Simulation summary

- CaC2-type BaO2: r2SCAN (remark: of the electrons alone, at long wavelengths) index of refraction (n) 1.83, Δn 0.0692 [lab value: refractive index = 1.775 (at 589 nm, middle principal value)]
- NaAlF4 (Cmcm): r2SCAN, of the electrons alone, at long wavelengths index of refraction (n) 1.352, Δn 0.005
- monoclinic Ca4GdO(BO3)3 (Cm, No. 8): revPBE+D3 (remark: of the electrons alone, at long wavelengths) index of refraction (n) 1.80, Δn 0.0372 [lab value: size of the birefringence = 0.033 (single crystal, at 1064 nm)]